Calculated properties

1. Pd₃Pt [Cmmm, No. 65]: OFR2 volume of the conventional unit cell 117.7 Å³, number of formula units Z 2